First-principles data

Compound, Space group, Method, Remark, Total magnetic moment per formula unit [μB]
Zr₂Co₁₇, "R-3m, no. 166", DFT-r2SCAN, -, 27.47
Al₄SnS₈, "R3m, no. 160", HSEsol, -, 0.00
LiBa₄B₃N₆, "Im-3m, no. 229", DFT-PBEsol, -, 0.00
Heusler Rh₂MnGe, "Fm-3m, no. 225", revPBE, in its own antiferromagnetic order, 0.00
WFeCo₂, "Fm-3m, no. 225", DFT-r2SCAN, -, 6.34
RaMn₃O₆, "Cmcm, no. 63", DFT-r2SCAN, -, 0.00
KFe₂GeN, "Cmcm, no. 63", DFT-r2SCAN, -, 0.00
Y₃SiN, "Cmcm, no. 63", DFT-r2SCAN, -, 0.00